Simulation summary

crystal; space group; system; method; remark; result
amorphous Ti20.9Hf4.6Nb4.2Si2.9O67.4; -; -; r2SCAN+rVV10; a learned potential made the glass; "average Born effective charge of Hf 5.39 e; average Born effective charge of Nb 6.09 e; average Born effective charge of O -2.53 e; average Born effective charge of Si 4.01 e; average Born effective charge of Ti 5.20 e"
Nb2Al; P42/mnm; -; DFT-r2SCAN; -; "C11 294 GPa; C12 96.7 GPa; C13 103 GPa; C33 306 GPa; C44 81.6 GPa; C66 88.2 GPa"
cubic La4 S3 Se1; Pm-3m; -; r2SCAN+rVV10; -; "reflectance at 450 nm 25 %; reflectance at 550 nm 22 %; reflectance at 633 nm 59 %; reflectance at 650 nm 64 %"
tetragonal Cu4 In2 Sr1; I4/mcm; -; DFT-r2SCAN; -; D(E_F) 0.45 per eV per atom
tetragonal Ir1 La2 Ni3 Sb4; P-4m2; -; DFT-r2SCAN; -; D(E_F) 0.51 per eV per atom
orthorhombic Ge1 O1; Pmn21; electrons; HSE06 + spin-orbit coupling; -; "Seebeck coefficient (1e+18 cm⁻³ doping, 900 K) -654 μV/K; Seebeck coefficient (1e+19 cm⁻³ doping, 900 K) -456 μV/K; Seebeck coefficient (1e+20 cm⁻³ doping, 900 K) -262 μV/K; Seebeck coefficient (1e+21 cm⁻³ doping, 900 K) -99 μV/K"
monoclinic I5 K2 Li3; C2/m; shear strain of +1.8% between the [001] and [010] directions; DFT-PBEsol; -; "energy difference ΔE with respect to the unstrained lattice 0.249 meV/atom; shear stress 0.133 GPa"
tetragonal Ag1 Cu1 Ti1; I4mm; in the ZrAgCu lattice; DFT-PBEsol; -; computed VBM–CBM gap 0.00 eV
1L-MoS2 supported on TiS2; -; -; r2SCAN+rVV10; -; "unrelaxed W_sep 0.282 J m⁻²; interlayer spacing at the contact 3.30 angstrom; work function Φ of the contact 5.98 eV; vacuum-level shift ΔE_vac upon sheet adsorption -0.158 eV"
monoclinic Li1 Rb3 Te6 Th2; C2/m; -; r2SCAN+rVV10; -; "energy above hull (E_hull) 11 meV/atom; cohesive energy 4.07 eV atom⁻¹; D_calc 5.38 g/cm^3; ΔH_f (incl. SOC) -1.415 eV atom⁻¹"
hexagonal Ga1 Mn3 Ti2; P63/mmc; -; DFT-r2SCAN; -; "lightness in the CIE L*a*b* color space 79; redness (a*) 0.00; b* value 3; CIELAB chroma C* 3"
orthorhombic Ba1 S4 Sn1 Zn1; Fdd2; La substituting for Ba, Wyckoff 8a (0, 0, 0.0), at the chemical potential limit that most favors the defect; r2SCAN+rVV10 with HSE06 band edges; -; "formation energy (charge +1, Fermi level at VBM) -1.26 eV; formation energy (charge -1, Fermi level at VBM) 3.73 eV"